Computed values

When a Ga_Si center in ordered TiPtSn₀.₅Si₀.₅ [Pm] (1a site, fractional coordinates 0.25, 0, 0.24, growth limit where the defect forms most readily) is calculated with r²SCAN with HSE06 band edges, the energy of defect formation with the Fermi level at the gap centre is -0.31 eV.
When interstitial H in ICl3 [P21/c] (in equilibrium with the phases into which the crystal would decompose) is calculated with r²SCAN+rVV10 with HSE06 band edges, the energy of defect formation with the Fermi level at the gap centre is 1.03 eV.
When B on In's site in ZrAuIn [F-43m] (in the growth that favours it most) is calculated with r²SCAN with HSE06 band edges, the energy of defect formation with the Fermi level at the gap centre is 3.92 eV.
When S on In's site in AuInS [P21/c] (in the growth that favours it most) is calculated with r²SCAN with HSE06 band edges, the energy of defect formation with the Fermi level at the gap centre is 3.03 eV.
We ran r²SCAN+rVV10 with HSE06 band edges on Sm on Cd's site in zinc-blende CdSe [F-43m] (in the growth that favours it most) (remark: further charges may be stable) and found that its energy of defect formation with the Fermi level at the gap centre is 0.53 eV.
We ran r²SCAN with HSE06 band edges on a V_N center in Ti₃O₃N₂ [Cm] (2a position, fractional coordinates 0.82, 0, 0.06, equilibrated with the crystal's decomposition phases) (remark: further charges may be stable) and found that its energy of defect formation with the Fermi level at the gap centre is -0.12 eV.
We ran r²SCAN with HSE06 band edges on a Hᵢ center in pyrochlore thulium titanate (optimal growth conditions for forming the defect) (remark: further charges may be stable) and found that its energy of defect formation with the Fermi level at the gap centre is 0.43 eV.
We ran r²SCAN with HSE06 band edges on a V_O center in M-terbium tantalate (at (0.24, 0.47, 0.21), Wyckoff 8f, defect E_form minimized over allowed chemical potentials) and found that its energy of defect formation with the Fermi level at the gap centre is 0.17 eV.
When Cl on S's site in KTbS2 [R-3m] (in the growth that favours it most) is calculated with r²SCAN+rVV10 with HSE06 band edges, the energy of defect formation with the Fermi level at the gap centre is -0.40 eV.
We ran r²SCAN with HSE06 band edges on a V_S center in Ag₂MgSiS₄ [I4̄] (optimal growth conditions for forming the defect) and found that its energy of defect formation with the Fermi level at the gap centre is 2.20 eV.
We ran r²SCAN with HSE06 band edges on a V_S center in SrCuScS₃ [Cmcm] (at (0, 0.37, 0.56), Wyckoff 8f, defect E_form minimized over allowed chemical potentials) (remark: further charges may be stable) and found that its energy of defect formation with the Fermi level at the gap centre is 2.25 eV.
When a Ptᵢ center in t-zirconium dioxide (optimal growth conditions for forming the defect) is calculated with r²SCAN with HSE06 band edges (remark: further charges may be stable), the energy of defect formation with the Fermi level at the gap centre is 5.70 eV.